Simulation summary

hexagonal Hf$_9$W$_4$Se (space group P6$_3$/mmc) by r2SCAN → volume of the unit cell (Z = 2) 569.0 Å³, volume per atom 20.32 Å³
tetragonal MnPd$_9$Te$_2$ (space group P4/mmm) by r2SCAN → volume of the unit cell 193.1 Å³, number of atoms in the cell 12, volume per atom 16.09 Å³
breithauptite (NiSb) (space group P63/mmc) by r2SCAN → volume of the unit cell (Z = 2) 68.47 Å³, volume per atom 17.12 Å³
trigonal Y$_2$In$_4$O$_9$ (space group P$\bar{3}$c1) by r2SCAN → volume of the unit cell 413.4 Å³, number of formula units Z 2
Nb2Cd3Sb2P2 (space group Cmm2) by PET-OMAD-S (machine-learned potential) → volume of the unit cell 438.1 Å³, number of formula units Z 2, volume per atom 24.34 Å³
orthorhombic Ca$_3$Fe$_2$N$_4$ (space group Imm2) by r2SCAN → volume of the unit cell 292.5 Å³, number of atoms in the cell 18
hexagonal SiSn (space group P6$_3$/mmc) by GFN1-xTB (tight binding) (remark: doubtful: it relaxed to a cell whose proportions differ from the given one's by over 8%) → volume of the unit cell 75.39 Å³, number of formula units Z 2
tetragonal LiCoAs (space group P4/nmm) by r2SCAN → volume of the unit cell (Z = 2) 84.01 Å³
GeSi3O8 (space group C2/m) by vdW-DF-C09 → volume of the unit cell (24 atoms) 200.9 Å³
hexagonal Zr$_3$Co$_2$PdAl$_3$ (space group P$\bar{6}$2m) by r2SCAN → volume of the unit cell (Z = 1) 146.5 Å³
cubic NiCd$_3$ (space group Pm$\bar{3}$m) by MACE-MPA-0 (machine-learned potential) → volume of the unit cell (4 atoms) 73.48 Å³
cesium silver antimony chloride double perovskite by PBEsol → volume of the unit cell (40 atoms) 1180 Å³